DFT results

With MACE-MPA-0 (a learned potential that was trained on PBE), at its own relaxed structure and not DFT's, we obtain for cubic lithium hydride (LiH) (Fm3̄m) a ΔHf of -0.41 eV per atom. Experiment gives LiH (Fm-3m) a formation enthalpy of -90.54 kJ/mol (298.15 K). Calculations on trigonal In₃Ga₃S₃Te₂Se (P31m) with rVV10 yield a ΔHf of -0.44 eV per atom. With r2SCAN+rVV10, we obtain for orthorhombic ordered CdS₀.₂₅Se₀.₇₅ (Pmm2) a ΔHf of -0.75 eV per atom. With DFT-PBEsol, we obtain for tetragonal Ca₆SnSiO₂ (P4/mmm) a ΔHf of -1.63 eV per atom. Calculations on monoclinic Ni₃TeSe (P2₁/m) with DFT-r2SCAN yield a ΔHf of -0.16 eV per atom. With SOGGA, we obtain for MgGaAlS3Se (Cm) a ΔHf of -0.93 eV per atom. Calculations on CaCu2In (Pmma) with DFT (LDA) (remark: doubtful: it includes the strain energy of another functional's geometry) yield a ΔHf of -0.27 eV per atom. With DFT-r2SCAN, we obtain for tetragonal intermetallic SrFe₄Al₈ (I4/mmm) a ΔHf of -0.25 eV per atom. Calculations on monoclinic lutetium chromium oxide Lu₂CrO₆ (C2/c) with DFT-r2SCAN yield a ΔHf of -2.95 eV per atom. Calculations on K2HgNp3O12 (C2/m) with DFT-r2SCAN yield a ΔHf of -2.42 eV per atom. Calculations on triclinic TiTeSe₄O₁₂ (P1̄) with DFT (LDA) (remark: doubtful: it includes the strain energy of another functional's geometry) yield a ΔHf of -1.40 eV per atom. With DFT (LDA), we obtain for La2InSi (Fm-3m) a ΔHf of -0.44 eV per atom. Calculations on Ni3Se4 (Fd-3m) with DFT-PBEsol yield a ΔHf of -0.35 eV per atom. With DFT-r2SCAN, we obtain for Ca2Ag2In (P4/mbm) a ΔHf of -0.38 eV per atom. Calculations on tetragonal intermetallic AgCu₅ (P4/mmm) with r2SCAN+SOC yield a ΔHf of 0.06 eV per atom. Calculations on trigonal silver nickel plutonium oxide AgNiPuO₆ (P3̄1c) with r2SCAN+U yield a ΔHf of -1.32 eV per atom. Calculations on hexagonal intermetallic BaLaCu₄ (P6/mmm) with PET-OMat-S (machine-learned potential) yield a ΔHf of -0.12 eV per atom. With PET-MAD-S 1.6 (machine-learned potential), we obtain for trigonal Ga₆PSb₅ (P3m1) a ΔHf of -0.23 eV per atom. Calculations on rhombohedral lanthanum tantalum oxide La₆TaO₁₂ (R3̄) with DFT-r2SCAN yield a ΔHf of -3.53 eV per atom. Calculations on cubic Ga₄AsBi₃ (P4̄3m) with DFT-r2SCAN yield a ΔHf of -0.09 eV per atom. With rVV10, we obtain for triclinic C₁₂H₁₄N₄O₆Zn (P1̄) a ΔHf of -0.47 eV per atom. Calculations on rhombohedral Cu₂Ga₅O₂N (R3̄m) with DFT-r2SCAN yield a ΔHf of -0.64 eV per atom. Calculations on orthorhombic lithium tin iodide LiSnI₃ (Cmc2₁) with r2SCAN+rVV10 yield a ΔHf of -0.83 eV per atom. With r2SCAN+U, we obtain for monoclinic rubidium ferrite (RbFeO₂) (P2₁/c) a ΔHf of -1.78 eV per atom.